First-principles data

| compound | space group | system | method | remark | result | experiment |
|---|---|---|---|---|---|---|
| InAl2Sb3 | I-4m2 | - | PET-OMAD-S (machine-learned potential) | without LO-TO splitting | highest optical phonon frequency at Γ 323 cm-1 | - |
| cubic AlPd3 | Pm-3m | - | DFT-r2SCAN | - | density of states within about 0.4 eV of the Fermi energy 0.682 states/eV per atom | - |
| monoclinic VTi4N5 | C2/m | - | DFT-r2SCAN | - | mean atomic volume 9 Å³/atom | - |
| ottemannite tin sesquisulfide | - | P dopant on a S site (PS), 4c position, (x, y, z) = (0.02, 0.25, 0.39), growth chemical potentials minimizing the defect's E_form | r2SCAN+rVV10 with HSE06 band edges | further charges may be stable | formation energy at the VBM for charge state +1 1.53 eV; formation energy at the VBM for charge state -1 1.41 eV | - |
| FeNiPtCu | I-4m2 | - | r2SCAN with spin–orbit coupling | - | magnetocrystalline anisotropy energy per unit volume 1.53 MJ/m³; magnetocrystalline energy 0.24 meV per magnetic atom; anisotropy field B_a 4.0 T; hardness parameter κ 1.43; theoretical (BH)_max 187 kJ/m³; spin magnetization 0.97 T | - |
| orthorhombic GaZnY2 | Amm2 | - | DFT-PBEsol | - | calculated E_g 0.0 eV | - |
| orthorhombic SnCa2S4 | Ama2 | - | r2SCAN+rVV10 | - | energy above hull (E_hull) 79 meV per atom; cohesive energy 4.45 eV/atom; calculated density 3.21 g/cm^3; formation energy per atom including spin-orbit coupling -1.563 eV/atom | SnCa2S4 (orthorhombic, Pnma): density = 2.9256 g/cm³ (calculated from X-ray cell) |
| tetragonal Mn2Cd3Te5 | I-4m2 | - | r2SCAN+rVV10 | - | Mn-site μ_spin magnitude (incl. SOC) 4.34 Bohr magnetons | - |
| Mn3NiAl4 | P4/mmm | - | DFT-r2SCAN | - | incompressibility 103 GPa | - |
| cubic Tl3Eu | Pm-3m | - | DFT-r2SCAN | - | Tl 6p orbital occupancy per atom 1.7; normalized first moment of the occupied Tl 6p projected density of states about E_F -2.43 eV | - |
| tetragonal PdMoTi4 | P4/mmm | - | DFT-r2SCAN | - | spectral reflectance R(λ) at 450 nm 54 %; spectral reflectance R(λ) at 550 nm 60 %; spectral reflectance R(λ) at 633 nm 62 %; spectral reflectance R(λ) at 650 nm 61 % | - |
| SiO2(001) [P4_12_12]/ThSiO4(110) heterojunction | - | - | r2SCAN+rVV10 with HSE06 band edges | - | VBO (SiO2 − ThSiO4) -0.55 eV; CBO (SiO2 − ThSiO4) 0.20 eV | - |
| half-Heusler NiScSb | - | for T = 300 K | DFT-r2SCAN | - | median phonon mean free path for heat conduction 45 nm; median phonon group velocity (heat-carrying modes) 2.9 km/s; median relaxation time τ of the heat carriers 17 ps | - |
| Ce3Pt3In2Sn | Amm2 | - | DFT-r2SCAN | - | Sn 5p orbital occupancy per atom 2.7; normalized first moment of the occupied Sn 5p projected density of states about E_F -2.75 eV | - |
| Zr2Ni(101) on an YPd3(100) substrate | - | - | r2SCAN+rVV10 | - | work of separation per unit area 4.25 J/m2; closest atomic contact across the interface 2.44 angstrom; contact potential difference Φ(Zr2Ni) − Φ(YPd3) -1.22 eV | - |
| hexagonal SnCdCa | P-62m | - | r2SCAN with spin–orbit coupling | The undoped crystal's own electrons and holes change the coefficient by 10 μV/K or more up to 10²⁰ per cm³ at 300 K, up to 10²⁰ at 600 K and up to 10²⁰ at 900 K, and the second set's often at heavier doping and lower temperature too. Those values, of which some even have their sign reversed, hang on the overlap, and on giving electrons and holes the same relaxation time. r2SCAN can close a real gap. HSE06 gives these bands no gap | σ_a/τ (undoped, 300 K) 36 ×10¹⁸ per Ω m s; σ_a/τ (undoped, 600 K) 39 ×10¹⁸ per Ω m s; σ_a/τ (undoped, 900 K) 44 ×10¹⁸ per Ω m s; σ_cc/τ at zero doping and T = 300 K 28 ×10¹⁸ per Ω m s; σ_cc/τ at zero doping and T = 600 K 33 ×10¹⁸ per Ω m s; σ_cc/τ at zero doping and T = 900 K 40 ×10¹⁸ per Ω m s | - |
| amorphous HfSiO4 | - | interstitial F, mean over sites, Fermi level at the valence band's top, against F2 molecules | DFT-r2SCAN | the same calculation in HSE06 failed its lab check; a learned potential made the glass | formation energy for q = 0 -1.07 eV; formation energy for q = -1 -0.82 eV | - |
| Ir2NiO6 | P42/mnm | (100) surface, 4.4 Å film | PET-OMat-S (machine-learned potential) | - | surface energy γ 1.6 J/m2 | - |
| tetragonal Li8N2Se | I4_1md | self-localized hole | DFT-r2SCAN | - | E_ST 0.40 eV; trap level above the valence band edge 0.98 eV; distortion energy E_dist 0.58 eV; hopping activation energy E_a 0.05 eV | - |
| orthorhombic InScGe | Cmcm | - | DFT-HSE06 | without LO-TO splitting | highest optical phonon frequency at Γ 229 cm-1 | - |
| CrRh5Zn2 | I4/mmm | - | DFT-r2SCAN | - | Fermi-level density of states 0.64 per eV per atom | - |
| Ga4Sb3As | I-42m | Ce on Ga's site | r2SCAN+rVV10 with HSE06 band edges | - | number of unpaired spins in charge state 0 1 | - |
| InSbGeTe4 | - | 2D form | MS2 | doubtful | E_vac − E_VBM 4.8 eV | - |
| trigonal Mn2AgCs3Br9 | P-3m1 | - | r2SCAN+U+rVV10 | - | calculated E_g 0.0 eV | - |
| ThRu2B2 | Fddd | - | DFT-r2SCAN | - | unscreened Drude plasma frequency ħω_p 3.41 eV; lowest principal unscreened plasma frequency 2.86 eV; lowest plasmon energy ħω_pl 16.13 eV; solar absorptivity of the opaque material 49 %; visible light transmittance of a 10 nm film 22 %; width of the hyperbolic region 0.00 eV | - |
| Au4Zn2Sn3 | C2/m | - | DFT-r2SCAN | - | optical dielectric constant (real part, 633 nm) -22; Im(ε) at 633 nm 25 | - |
| La4ScAg3 | Pmmm | - | DFT-r2SCAN | metallic, and in good metals electrons carry most of the heat | B/G 2.83; longitudinal sound velocity 3.24 km/s; transverse speed of sound 1.59 km/s; average speed of sound 1.78 km/s; T_D 174 K; amorphous limit of the lattice thermal conductivity 0.38 W m⁻¹ K⁻¹ | - |
| LaYNBr3 | C2/m | - | DFT-HSE06 | - | calculated E_g 2.8 eV | - |
| Hf2RhCu | P4/mmm | - | DFT-r2SCAN | - | EFG V_zz (Cu) -2.36 ×10²¹ V/m²; Cu quadrupolar asymmetry parameter η_Q 0.00; absolute value of the nuclear quadrupole coupling constant of copper 12.6 MHz; highest Cu NQR frequency 6.29 MHz | - |
| monoclinic SiCH2Cl3 | P2_1/c | - | r2SCAN+rVV10 | - | c-axis electron effective mass 0.54 mₑ; electron effective mass along the b axis 0.61 mₑ; electron effective mass m* parallel to the reciprocal axis a* 0.79 mₑ | - |
| TiNbCo4Al2 | P-4m2 | Ag substituting for Ti, 1 in 4 | DFT-r2SCAN | - | density of states within about 0.4 eV of the Fermi energy 0.724 states/eV per atom | - |
| monoclinic Er5CsS8 | C2/m | - | r2SCAN+rVV10 | 4f levels left out | calculated smallest direct band-gap energy E_g,dir 2.62 eV | - |